Computed values

* rock-salt GdTe: r2SCAN+rVV10 average Bader volume of Gd 19.7 Å³, average Bader volume of Te 39.6 Å³
* MnRh6Pd (P4/mmm, no. 123): r²SCAN average Bader volume of Mn 9.7 Å³, average Bader volume of Rh 14.5 Å³, average Bader volume of Pd 13.9 Å³
* TlCr5Se8 (C2/m, no. 12): r²SCAN average Bader volume of Tl 31.5 Å³, average Bader volume of Cr 10.7 Å³, average Bader volume of Se 27.4 Å³
* Cu2AgAu2 (P4/mbm): r²SCAN average Bader volume of Cu 11.2 Å³, average Bader volume of Ag 17.1 Å³, average Bader volume of Au 19.2 Å³
* SrY2TiN4 (Cmcm): r²SCAN average Bader volume of Sr 18.0 Å³, average Bader volume of Y 13.3 Å³, average Bader volume of Ti 8.4 Å³, average Bader volume of N 17.4 Å³
* Na5CoO2Se (P4/mmm): r²SCAN average Bader volume of Na 9.9 Å³, average Bader volume of Co 35.6 Å³, average Bader volume of O 18.3 Å³, average Bader volume of Se 49.8 Å³
* C15H13ClN2O (P2_1, no. 4): r2SCAN+rVV10 average Bader volume of C 10.0 Å³, average Bader volume of H 6.2 Å³, average Bader volume of O 16.4 Å³, average Bader volume of N 15.4 Å³, average Bader volume of Cl 32.6 Å³
* Hf6NbZn5 (Immm, no. 71): r²SCAN average Bader volume of Hf 16.7 Å³, average Bader volume of Nb 21.6 Å³, average Bader volume of Zn 19.2 Å³
* Ba3PdBi2 (Pnma): r2SCAN+rVV10 average Bader volume of Ba 31.6 Å³, average Bader volume of Pd 28.5 Å³, average Bader volume of Bi 50.3 Å³
* AgBO2 (C2/c, no. 15): r2SCAN+rVV10 average Bader volume of Ag 20.3 Å³, average Bader volume of B 1.2 Å³, average Bader volume of O 13.1 Å³
* ZnGa9Al2 (P4/mmm, no. 123): r²SCAN average Bader volume of Zn 16.7 Å³, average Bader volume of Ga 18.2 Å³, average Bader volume of Al 14.8 Å³
* BaCo(PO4)2 (C2/m): r2SCAN+U average Bader volume of Ba 24.4 Å³, average Bader volume of Co 6.5 Å³, average Bader volume of P 2.9 Å³, average Bader volume of O 14.3 Å³
* RhPt (C2/m, no. 12): r²SCAN average Bader volume of Rh 13.5 Å³, average Bader volume of Pt 15.5 Å³
* BaCoGa3 (Pm-3m, no. 221): r²SCAN average Bader volume of Ba 25.6 Å³, average Bader volume of Co 15.0 Å³, average Bader volume of Ga 20.6 Å³
* Sr3AgBi3 (C2/m): r2SCAN+rVV10 average Bader volume of Sr 21.7 Å³, average Bader volume of Ag 26.6 Å³, average Bader volume of Bi 47.0 Å³
* Li4Cr3Ti5O16 (Cm, no. 8): r2SCAN+U average Bader volume of Li 2.9 Å³, average Bader volume of Cr 7.7 Å³, average Bader volume of Ti 7.1 Å³, average Bader volume of O 13.1 Å³